{"formula": "Mg₃PtAu₂", "sg": "P4/mmm", "xc": "r²SCAN", "resistivity rise at 300 K [% per K]": 0.34, "resistivity at 77 K [μΩ cm]": 1.5, "resistivity of 8nm wire along best of three axes at 300 K [μΩ cm]": 15, "current weighted mean free path at 300 K [nm]": 16, "Drude lifetime at 300 K [fs]": 12, "electronic thermal conductivity by Wiedemann Franz at 300 K [W/(m K)]": 110}
{"formula": "D022 NbPd₃", "sg": "I4/mmm", "xc": "r²SCAN", "resistivity rise at 300 K [% per K]": 0.36, "resistivity at 77 K [μΩ cm]": 2.0, "resistivity of 8nm wire along best of three axes at 300 K [μΩ cm]": 23, "current weighted mean free path at 300 K [nm]": 12, "Drude lifetime at 300 K [fs]": 18, "electronic thermal conductivity by Wiedemann Franz at 300 K [W/(m K)]": 56}